Computed values

Bi10Mo3O24 (space group C2), Cl on O's site, site 4c at 0.18 0.14 0.84 / HSE06 / transition level above valence band (+1/0): 2.48 eV / transition level below conduction band (+1/0): 1.34 eV